Calculated properties

formula & symmetry & functional & result \\
\hline
tetragonal NaYCdN2 & #115 & PET-MAD-S 1.6 (machine-learned potential) & cell volume (5 atoms) 100.4 Å³ \\
monoclinic CaY3Pt4Cd2 & #5 & r2SCAN meta-GGA & unit-cell volume (20 atoms) 436.8 Å³ \\